Within r2SCAN meta-GGA, WRh8 (I4/mmm) is found to have a volume of the unit cell of 250.3 Å³, a number of atoms in the cell of 18 and a volume per atom of 13.90 Å³.

Within r2SCAN meta-GGA, ScZr3C (Pm-3m) is found to have a volume of the unit cell (5 atoms) of 99.89 Å³.

Within r2SCAN meta-GGA, LiHg2 (I4/mmm) is found to have a volume of the unit cell (6 atoms) of 122.2 Å³ and a volume per atom of 20.37 Å³.

Ru2Co3Ni2 (Cm) was studied in r2SCAN meta-GGA (remark: doubtful), where its volume of the unit cell (Z = 2) equals 165.8 Å³.